Computed values

| Formula | Symmetry | System | Method | Result |
|---|---|---|---|---|
| RbCdIn6 | P4/mmm, tetragonal | - | r2SCAN | DOS at EF 0.28 per eV per atom |
| La3Mg2Au3Sn(011) | Amm2, orthorhombic | half a layer of La termination above Au | r2SCAN | work function φ 3.07 eV |